{"formula": "ordered Ga₀.₈₇₅Al₀.₁₂₅N", "sg": "Cm", "case": "pressurized to 8 GPa", "xc": "DFT (r2SCAN)", "lattice constant a [Å]": 21.13, "lattice constant b [Å]": 3.139, "lattice constant c [Å]": 5.436, "density [g/cm³]": 5.977, "mean distance to the nearest neighbour [Å]": 1.909, "shortest distance from Al to its first shell of neighbours [Å]": 1.873}
{"formula": "SrCrReO₆", "sg": "P312", "xc": "r2SCAN+U", "hole mass (in the ab plane) [m_e]": 4.5, "hole mass (along c) [m_e]": 30}
{"formula": "Tl₄Sn₅Sb₈Se₂₄", "sg": "C2/m", "xc": "r2SCAN+rVV10", "states at Fermi level with spin-orbit coupling [per eV per atom]": 0.09}
{"formula": "V2Ir3Pt3", "sg": "Pm", "xc": "DFT (r2SCAN)", "elastic constant (C46) [GPa]": -1.1}
{"formula": "Cu₅Sn", "sg": "Cmmm", "case": "119Sn Mössbauer parameters", "xc": "DFT (r2SCAN)", "isomer shift against CaSnO3 or SnO2 (Sn) [mm/s]": 1.58, "quadrupole splitting (Sn) [mm/s]": -0.20, "field gradient Vzz (Sn) [×10²¹ V/m²]": 2.21, "field gradient's asymmetry (Sn)": 0.65}
{"formula": "Zr4AlSi", "sg": "P4/mcc", "xc": "DFT (r2SCAN)", "nearest neighbours (Al–Al) [Å]": 2.69, "nearest neighbours (Si–Si) [Å]": 2.69, "nearest neighbours (Zr–Si) [Å]": 2.83}
{"formula": "LiScSi₂O₆ pyroxene", "sg": "C2/c", "xc": "DFT (r2SCAN)", "calculated least direct gap [eV]": 5.75}
{"formula": "Ca₂NiN₂", "sg": "I4/mmm", "case": "+3.6% shear, axes [001] and [110]", "xc": "AM05", "net moment [μB/atom]": 0.0}
{"formula": "Y₂Rh₂Au", "sg": "P4/mbm", "xc": "DFT (r2SCAN)", "unscreened plasma energy of free electrons [eV]": 3.73, "least unscreened plasma energy over polarisations [eV]": 3.49, "lowest plasmon [eV]": 11.52, "plasmonic quality −ε1/ε2 at 633 nm": 0.03, "sunlight absorbed by an opaque piece [%]": 43, "daylight through a 10 nm film [%]": 19}
{"formula": "K5NpF9", "sg": "Cmc21", "xc": "r2SCAN+U", "mean Bader charge (K) [e]": 0.89, "mean Bader charge (Np) [e]": 2.82, "mean Bader charge (F) [e]": -0.81}
{"formula": "PmTmCl3", "sg": "C2/m", "xc": "r2SCAN+rVV10 shifted to the HSE06 gap", "refractive index at 589 nm (at 15° from a)": 1.53, "refractive index at 589 nm (along b)": 3.27, "refractive index at 589 nm (at 42° from c)": 2.80}
{"formula": "Rb₂CrI₂Cl₂", "sg": "Cmce", "xc": "r2SCAN+U+rVV10", "site moments (Cr) [μB]": 3.50}
{"formula": "GdNi₂Ir₃", "sg": "P6/mmm", "xc": "DFT (r2SCAN)", "calculated band gap with spin-orbit coupling [eV]": 0.00}
{"formula": "Sr₂NiPt₄Sn₃", "sg": "P-4m2", "xc": "hybrid DFT (HSE06)", "calculated band gap [eV]": 0.0}
{"formula": "orthorhombic strontium hydride (011)/orthorhombic LaAsTe(001) stack, fit 3", "xc": "r2SCAN+rVV10", "work of separation [J/m²]": 1.15, "shortest distance across [Å]": 2.21, "interface dipole [eV]": -0.397}
{"formula": "BaRh2Zn5", "sg": "Immm", "xc": "DFT (r2SCAN)", "absorption of a small sphere in water (400 to 700 nm) [μm²/μm³]": 26, "absorption of a small sphere in water (700 to 1350 nm) [μm²/μm³]": 5.5}